Q: What does Boltzmann equation in r2SCAN+rVV10 give for In4SnSe8 in R3m?
A: The ratio of coherence conductivity κc to total lattice thermal conductivity κL at 300 K (BTE with the r2SCAN functional) is 10.12 %, the ratio of maximum to minimum directional lattice thermal conductivity at 300 K from the Boltzmann transport equation with the r2SCAN functional is 1.09, the worst-direction phonon thermal conductivity kph at 300 K (Boltzmann transport, r2SCAN) is 1.63 W/mK, the r2SCAN Boltzmann-equation mean phonon linewidth relative to frequency at 300 K is 3.40 %, the mean κ_lat at T = 300 K obtained by solving the phonon Boltzmann equation with r2SCAN force constants is 1.68 W/mK and the mean phonon thermal conductivity κph at 300 K and 20 nm grain size calculated using r2SCAN with van der Waals corrections is 0.676 W/mK.

Q: What does Boltzmann equation in r2SCAN give for double perovskite UZnSr2O6?
A: The ratio of coherence conductivity κc to total lattice thermal conductivity κL at 300 K (BTE with the r2SCAN functional) is 20.81 %, the ratio of maximum to minimum directional lattice thermal conductivity at 300 K from the Boltzmann transport equation with the r2SCAN functional is 1.16, the worst-direction phonon thermal conductivity kph at 300 K (Boltzmann transport, r2SCAN) is 2.38 W/mK, the mean phonon Γ/ω (r2SCAN, 300 K) is 4.4 % and the Tr(κL)/3 (r2SCAN, T = 300 K) is 2.57 W/mK.

Task: estimate the Boltzmann equation in r2SCAN result for bismuth orthoborate (BiBO3) in #14.
Answer: ratio of coherence conductivity κc to total lattice thermal conductivity κL at 300 K (BTE with the r2SCAN functional) 17.93 %, ratio of maximum to minimum directional lattice thermal conductivity at 300 K from the Boltzmann transport equation with the r2SCAN functional 1.48, smallest principal value of the lattice thermal conductivity tensor at 300 K calculated with the r²SCAN functional 1.65 W/mK, r2SCAN Boltzmann-equation mean phonon linewidth relative to frequency at 300 K 3.39 % and mean κ_lat at T = 300 K obtained by solving the phonon Boltzmann equation with r2SCAN force constants 2.06 W/mK

Task: estimate the Boltzmann equation in r2SCAN result for RhFe3YAs12 in #11.
Answer: ratio of coherence conductivity κc to total lattice thermal conductivity κL at 300 K (BTE with the r2SCAN functional) 19.01 %, ratio of maximum to minimum directional lattice thermal conductivity at 300 K from the Boltzmann transport equation with the r2SCAN functional 1.14, worst-direction phonon thermal conductivity kph at 300 K (Boltzmann transport, r2SCAN) 1.72 W/mK, r2SCAN Boltzmann-equation mean phonon linewidth relative to frequency at 300 K 1.60 % and Tr(κL)/3 (r2SCAN, T = 300 K) 1.86 W/mK

Task: estimate the Boltzmann equation in r2SCAN result for MgBe2Se3 in Cc.
Answer: ratio of coherence conductivity κc to total lattice thermal conductivity κL at 300 K (BTE with the r2SCAN functional) 0.98 %, ratio of maximum to minimum directional lattice thermal conductivity at 300 K from the Boltzmann transport equation with the r2SCAN functional 1.06, smallest principal value of the lattice thermal conductivity tensor at 300 K calculated with the r²SCAN functional 18.9 W/mK, r2SCAN Boltzmann-equation mean phonon linewidth relative to frequency at 300 K 0.60 % and mean κ_lat at T = 300 K obtained by solving the phonon Boltzmann equation with r2SCAN force constants 19.37 W/mK

Task: estimate the Boltzmann equation in r2SCAN+rVV10 result for ZnMg4Se5 in #160.
Answer: ratio of coherence conductivity κc to total lattice thermal conductivity κL at 300 K (BTE with the r2SCAN functional) 1.00 %, ratio of maximum to minimum directional lattice thermal conductivity at 300 K from the Boltzmann transport equation with the r2SCAN functional 1.39, worst-direction phonon thermal conductivity kph at 300 K (Boltzmann transport, r2SCAN) 10.80 W/mK, r2SCAN Boltzmann-equation mean phonon linewidth relative to frequency at 300 K 0.80 % and average lattice thermal conductivity at 300 K (r2SCAN+rVV10) 13.6 W/mK

Task: estimate the Boltzmann equation in r2SCAN result for Sn3TiBa4Si12O36 in #149.
Answer: ratio of coherence conductivity κc to total lattice thermal conductivity κL at 300 K (BTE with the r2SCAN functional) 23.00 % and mean phonon Γ/ω (r2SCAN, 300 K) 1.7 %

Q: What does Boltzmann equation in r2SCAN give for GdLa3O in #221?
A: The ratio of coherence conductivity κc to total lattice thermal conductivity κL at 300 K (BTE with the r2SCAN functional) is 1.63 % and the r2SCAN Boltzmann-equation mean phonon linewidth relative to frequency at 300 K is 1.20 %.